DFT results

According to DFT (r2SCAN), CsGeBiBr₆ [P312] has a unit cell volume (9 atoms) of 379.8 Å³.
According to DFT (r2SCAN), CuAgV2O6 [R3] has a unit cell volume (hexagonal axes, Z = 3) of 324.7 Å³.
At the r²SCAN+rVV10 level, InSb shows a unit cell volume of 277.4 Å³ and a number of formula units Z of 4.
At the PET-OMat-S (machine-learned potential) level, LaPtGa₅ [P4/mmm] shows a unit cell volume of 142.1 Å³ and a number of formula units Z of 1.
According to DFT (PBEsol), Cu₂ZnIn₂Se₃S₂ [Cm] has a unit cell volume (Z = 2) of 446.7 Å³ and a volume per atom of 22.33 Å³.
At the PBE+D3(BJ) level, zinc-blende CdS shows a unit cell volume (Z = 4) of 199.5 Å³.
At the WC level, W₅Pt [Cmmm] shows a unit cell volume (Z = 2) of 189.5 Å³ and a volume per atom of 15.79 Å³.
At the r²SCAN+rVV10 level, Tl₂PmYSe₄ [P2/m] shows a unit cell volume of 234.1 Å³ and a number of formula units Z of 1.
At the DFT (r2SCAN) level, Y2Ir5P2 [P4/mmm] shows a unit cell volume (Z = 1) of 145.1 Å³.
At the DFT (PBEsol) level, Fe2GeO4 [Fd-3m] shows a unit cell volume of 580.2 Å³ and a number of formula units Z of 8.
According to hybrid DFT (HSE06), MgSO₄ [I4̄2m] has a unit cell volume (Z = 2) of 142.2 Å³.
At the DFT (r2SCAN) level, Ru₄IrNi [P3m1] shows a unit cell volume of 79.28 Å³ and a number of formula units Z of 1.
At the DFT (r2SCAN) level, SrCaTi₂O₆ [I4mm] shows a unit cell volume of 236.6 Å³ and a number of atoms in the cell of 20.
At the DFT (PBE) level, Ca2MgMn3 [Ama2] shows a unit cell volume of 519.4 Å³ and a number of formula units Z of 4.
At the DFT (PBEsol) level, Ir₈Cu₂Al₅Ga [Amm2] shows a unit cell volume of 423.3 Å³ and a number of formula units Z of 2.
According to r²SCAN+U, MnRhO₃ [R3̄] has a unit cell volume (hexagonal axes, Z = 6) of 318.3 Å³ and a volume per atom of 10.61 Å³.
According to r²SCAN+U, Ni6SiO8 [Fm-3m] has a unit cell volume (Z = 4) of 568.2 Å³.
At the PET-OMAD-S (machine-learned potential) level, AgLa₂Y [P4/mmm] shows a unit cell volume (4 atoms) of 116.5 Å³.
According to PET-OMAD-S (machine-learned potential), Au3In [Pmmn] has a unit cell volume of 142.8 Å³ and a number of formula units Z of 2.
At the MACE-MPA-0 (machine-learned potential) level, TiFe₄In [F4̄3m] shows a unit cell volume (Z = 4) of 327.1 Å³.
According to DFT (r2SCAN), Cu₂Nb₄O₁₁ [C2/c] has a unit cell volume of 842.5 Å³ and a number of formula units Z of 4.
According to DFT (PBEsol), ε-TiO has a unit cell volume (6 atoms) of 60.57 Å³.
At the hybrid DFT (HSE06) level, Rb₂InAlF₆ [Fm3̄m] shows a unit cell volume of 708.4 Å³ and a number of formula units Z of 4.
According to PET-OMAD-S (machine-learned potential), Ti₃MoRu₂ [Cmmm] has a unit cell volume of 173.4 Å³ and a number of atoms in the cell of 12.